Calculated properties

Q: What does r2SCAN give for orthorhombic MgZnO2 (magnesium zinc oxide) (Pmc21)?
A: The mean static permittivity is 6.9, the mean polar phonon is 77 meV and the mean phonon is 45 meV.